Calculated properties

| Formula | Space group | Case | Theory | Remark | Result |
|---|---|---|---|---|---|
| bismuth zinc titanium oxide Bi₂ZnTiO₆ | Amm2 | - | r2SCAN | - | mean electron effective mass 0.50 m_e |
| potassium tin arsenide KSn₃As₃ | Pnma | - | r2SCAN+rVV10 | - | volume 29.0 Å³/atom |
| silver plutonium fluoride Ag₄PuF₁₀ | I4/m | - | r2SCAN+U | - | resistivity times mean free path along worst axis 151 ×10⁻¹⁶ Ω m²; spin polarisation of current 100 % |
| gold gallium oxide AuGaO₂ | R3̄m | - | r2SCAN | - | gap slope with pressure 11.3 meV/GPa; calculated gap slope with log volume -1.96 eV; calculated least direct gap slope with log volume -4.55 eV; hydrostatic bulk modulus 173 GPa |
| sodium neodymium thulium telluride Na₃Nd₂TmTe₆ | C2/m | - | r2SCAN+rVV10 | - | electron density of states mass 1.2 m_e; effective density of conduction states at 300 K 3.4e+19 per cm³; distance to the next conduction band 0.25 eV; hole mass 0.57 m_e; hole density of states mass 1.1 m_e; effective density of valence states at 300 K 2.7e+19 per cm³ |
| a-Zn₃₁.₇In₉.₂Ga₂.₈Si₂.₃O₅₄.₁ | - | - | r2SCAN+rVV10 | a learned potential made the glass | mean Born charge (Ga) 2.79 e; mean Born charge (In) 3.14 e; mean Born charge (O) -2.03 e; mean Born charge (Si) 3.22 e; mean Born charge (Zn) 2.09 e |
| intermetallic CoNi₂Cu | P4/mmm | constrained to the CoPt₂Cu lattice | PBEsol+SOC | - | net magnetic moment 0.76 μB/atom |
| cesium lithium chromium hydride Cs₂LiCrH₆ | P3̄m1 | constrained to the Rb₂LiCrH₆ lattice | WC | - | largest spin moment on one atom 2.661 μB; magnetocrystalline anisotropy (positive for an easy axis) -0.004 meV/atom; magnetocrystalline anisotropy per volume (positive for an easy axis) -0.044 MJ/m³; orbital moment of the most magnetic element -0.034 μB |
| ZnIn₂Te₂Se₂ | P1 | temp. 600 K | r2SCAN+rVV10 | - | lattice thermal conductivity 2.0 W/(m K); isotopically pure lattice thermal conductivity 2.0 W/(m K); lattice thermal conductivity in 100 nm grains 1.4 W/(m K); lattice thermal diffusivity 1.5 mm²/s; isochoric heat capacity 1.36 MJ/(m³ K); heat capacity weighted anharmonic linewidth percent of frequency 2.7 |
| BaZn2V2O8 | P-3 | (10-10) surface, ending in half a plane of Ba over O, from the bulk band edges | r2SCAN | - | surface ionization energy 6.73 eV |
| lithium lanthanum nickel oxide LiLa₄NiO₈ | Cmmm | - | r2SCAN+U | - | rms displacement along one axis at 298 K (Li) 0.141 Å; rms displacement along one axis at 298 K (La) 0.071 Å; rms displacement along one axis at 298 K (Ni) 0.063 Å; rms displacement along one axis at 298 K (O) 0.095 Å |
| intermetallic TiNb₂Mo₃ | Cmmm | - | PET-OMat-S (machine-learned potential) | - | lowest optical phonon at the zone centre (negative if imaginary) 56.28 cm⁻¹ |
| Y₃IrPtAgIn₃ | P6̄ | - | r2SCAN | - | colour CIELAB (L*) 78; colour CIELAB (a*) -1; colour CIELAB (b*) 4; colour CIELAB (C*) 4 |
| Lu2MoO6 | I-42m | - | r2SCAN | signs depend on the cell's orientation | piezoelectric strain coefficient (d14) -7.7 pC/N; piezoelectric strain coefficient (d36) -1.5 pC/N |
| manganese zirconium sulfide MnZr₂S₄ | C2/m | - | r2SCAN | - | largest spin moment within a sphere 4.06 μB |
| Ti2InB2 | Cmmm | - | r2SCAN | - | formation energy -0.70 eV/atom |
| Mg3Pd4Sn2 | P-3m1 | - | r2SCAN | - | unscreened plasma energy of free electrons 6.09 eV; least unscreened plasma energy over polarisations 4.78 eV; lowest plasmon 14.17 eV; plasmonic quality −ε1/ε2 at 633 nm 0.79; sunlight absorbed by an opaque piece 33 %; daylight through a 10 nm film 51 % |
| beta-Lu₂Si₂O₇ | - | O self-interstitial, at the defect's most favorable μ limit | r2SCAN with HSE06 band edges | further charges may be stable | formation energy with Fermi level in mid gap 1.43 eV |
| CaTeO₄ | P2/c | - | GW (G0W0 from HSE06) | - | calculated band gap 5.13 eV |
| intermetallic Sc₅Pd₃ | P6₃/mcm | - | r2SCAN | - | mean Bader charge (Sc) 1.36 e; mean Bader charge (Pd) -2.18 e |
| KC₂S₂ | I4/mmm | - | PBEsol | without LO-TO splitting | highest zone-center phonon frequency 1467 cm-1 |
| indium aluminum tungsten oxide InAlWO₆ | P3̄1c | - | r2SCAN | - | electronic permittivity 4.60; ionic permittivity 17.5; refractive index 2.14; birefringence 0.110; reflectance below the gap 0.132; electronic polarisability 12.9 Å³ per formula unit |
| K₄NbB₃N₆ | Im3̄m | (211)-oriented surface | r2SCAN | perhaps lowered by a distortion | surface energy 0.30 J/m2 |
| TaNb₄CN₄ | I4mm | (110)-oriented surface, t_film = 8.8 Å | r2SCAN+SOC | doubtful: it includes the strain energy of another functional's geometry | surface energy 1.37 J/m2 |